| Compound | Space group | Theory | Result | observed |
|---|---|---|---|---|
| Sb2Se2S | P21/m | r²SCAN | ρ_calc 5.06 g/cm³; energy relative to competing phases 7 meV/atom; atomization energy per atom 2.91 eV/atom | - |
| TiH2 | P4_2/mnm, No. 136 | r²SCAN | ρ_calc 3.382 g/cm³; nearest-neighbor distance averaged over all atoms 1.815 Å; unit-cell parameter a 4.020 Å; lattice constant c 3.031 Å; shortest Ti nearest-neighbor distance 1.815 Å | TiH2 (phase not stated): density = 3.9 g/cm³ (285 K) |
| Ta2CN | P6_3/mmc, No. 194 | r²SCAN | ρ_calc 14.75 g/cm³; atomization energy per atom 8.03 eV/atom; N(EF) 0.39 per eV per atom | - |
| ScBe12 | I4/mmm | GGA-PBE | ρ_calc 2.17 g/cm³; atomization energy per atom 3.88 eV/atom; N(EF) 0.20 per eV per atom | - |
| BaMg3Te4 | Ama2, No. 40 | r²SCAN+rVV10 | ρ_calc 4.23 g/cm³; energy relative to competing phases 65 meV/atom; atomization energy per atom 3.45 eV/atom | - |
| BaCoN | Cmcm | r²SCAN | ρ_calc 5.42 g/cm³; atomization energy per atom 4.38 eV/atom | - |
| LaCdTl | P6_3mc, No. 186 | r²SCAN | ρ_calc 8.87 g/cm³; energy relative to competing phases -51 meV/atom; atomization energy per atom 2.89 eV/atom; N(EF) 0.10 per eV per atom | - |
| Si4C12ClF15 | P1 | r²SCAN+rVV10 | ρ_calc 2.22 g/cm³; atomization energy per atom 5.99 eV/atom | - |